Computed values

| Crystal | Symmetry | Method | Unit-cell volume [Å³] | Number of atoms in the cell |
|---|---|---|---|---|
| Mn<sub>3</sub>Cr<sub>2</sub>NbP<sub>6</sub>O<sub>24</sub> | P1, no. 1 | r²SCAN+U | 436.7 | 36 |